First-principles data

We ran GGA-PBE on KTaO$_{2}$S (P4/mmm) and found that its conventional cell volume is 80.81 Å³ and its number of atoms in the cell is 5. When Ga$_{3}$P$_{2}$Sb (Imm2) is calculated with GGA-PBEsol, the conventional cell volume is 271.1 Å³ and the number of atoms in the cell is 12. We ran r²SCAN on CrS (chromium(II) sulfide) (P6$_{3}$/mmc) and found that its conventional cell volume (Z = 2) is 63.84 Å³. When Ru4AlGe3 (P4/mmm) is calculated with r²SCAN, the conventional cell volume is 107.9 Å³, the number of atoms in the cell is 8 and the volume per atom is 13.49 Å³. We ran r2SCAN+rVV10 on Ac4Sb3Br (Pm-3m) and found that its conventional cell volume is 296.2 Å³ and its number of formula units Z is 1. When CuB₄AsS₃ (Pm) is calculated with r²SCAN, the conventional cell volume (9 atoms) is 133.5 Å³. When Mo2C (Pbcn) is calculated with revPBE, the conventional cell volume is 151.6 Å³ and the number of atoms in the cell is 12. We ran r²SCAN on Ti$_{2}$VIr (Fm-3m) and found that its conventional cell volume is 239.8 Å³, its number of atoms in the cell is 16 and its volume per atom is 14.99 Å³. When Cr$_{2}$PtAu$_{5}$ (I4/mmm) is calculated with r²SCAN, the conventional cell volume (16 atoms) is 265.8 Å³. When YSc$_{2}$Cu$_{3}$O$_{6}$ (C2/m) is calculated with r²SCAN, the conventional cell volume is 325.0 Å³ and the number of atoms in the cell is 24. We ran HSE06+D3 on Zn$_{2}$GeSiAs$_{4}$ (I-42m) and found that its conventional cell volume is 340.5 Å³, its number of formula units Z is 2 and its volume per atom is 21.28 Å³. We ran HSE06 on Mg3SbN (Pm-3m) and found that its conventional cell volume (5 atoms) is 81.75 Å³.